* CsLa2CuSe4 in Cmcm: derived from HSE06, and from the study of doping limits (r²SCAN+rVV10, against HSE06's band edges) width of the Fermi-level window between the doping limits 1.64 eV